Computed values

r2SCAN+U predicts that RbNiSbF6 (P3) has an E_VBM − E_VBM(opposite spin) of 0.06 eV and a spin splitting between the conduction band edges of 0.63 eV. r2SCAN+U gives Cs3Na2UCl9 (P-3m1) an E_VBM − E_VBM(opposite spin) of 0.08 eV and a spin splitting between the conduction band edges of 0.91 eV.